Simulation summary

formula & symmetry & system & theory & remark & result \\
\hline
wolframite-type MoZnO4 & - & under biaxial strain of -4.5% in the (100) plane, other dimensions fixed & r2SCAN & - & strain energy per atom 54.34 meV per atom; average in-plane stress (σxx + σyy)/2 (tensile > 0) -19.68 GPa \\
SiC & P42/mnm, #136 & +1.6% isotropic strain within the (001) plane & GFN1-xTB (tight binding) & - & strain energy per atom 7.088 meV per atom; average in-plane stress (σxx + σyy)/2 (tensile > 0) 5.899 GPa \\
Ni4Ta3 & I4/mmm, #139 & +1.6% isotropic strain within the (110) plane & SevenNet-l3i5 (machine-learned potential) & - & strain energy per atom 7.108 meV per atom; average in-plane stress (σxx + σyy)/2 (tensile > 0) 5.105 GPa \\
Ga2In2SSe3 & Pm, #6 & -1% isotropic strain within the (001) plane & PET-OMat-S+D3(BJ) (machine-learned potential) & - & strain energy per atom 1.501 meV per atom; average in-plane stress (σxx + σyy)/2 (tensile > 0) -0.952 GPa \\
Hg3CdTe4 & I-42m, #121 & shear strain of +6.75% between the [001] and [110] directions & PBEsol+D3(BJ) & - & strain energy per atom 9.214 meV per atom; shear stress 1.319 GPa \\
CH3Cl3Sn & Pnma, #62 & shear strain of +3.6% between the [001] and [010] directions & rVV10 & - & strain energy per atom 0.390 meV per atom; shear stress 0.190 GPa \\
Al3In2AsP4 & R3m, #160 & -0.8% isotropic strain within the (0001) plane & MACE-MPA-0 (machine-learned potential) & - & strain energy per atom 1.561 meV per atom; average in-plane stress (σxx + σyy)/2 (tensile > 0) -1.348 GPa \\
SiO2 & P6322, #182 & -0.8% strain applied along the [11-20] axis & SevenNet-l3i5 (machine-learned potential) & - & strain energy per atom 0.254 meV per atom; stress along the uniaxial loading direction (positive for tension) -0.604 GPa \\
ZrHfO4 & Pmmn, #59 & shear strain of +0.75% between the [010] and [100] directions & r2SCAN & - & strain energy per atom 0.349 meV per atom; shear stress 1.332 GPa \\
HgCdSeTe & Pmm2, #25 & +2% isotropic strain within the (010) plane & r2SCAN & - & strain energy per atom 5.092 meV per atom; average in-plane stress (σxx + σyy)/2 (tensile > 0) 1.324 GPa \\
dolomite MgCaC2O6 & R-3, #148 & -0.8% strain applied along the [11-20] axis & PBEsol & - & strain energy per atom 0.296 meV per atom; stress along the uniaxial loading direction (positive for tension) -1.118 GPa \\
IrFe4 & I4/m, #87 & +1.2% isotropic strain within the (100) plane & PBEsol & doubtful & strain energy per atom 3.158 meV per atom \\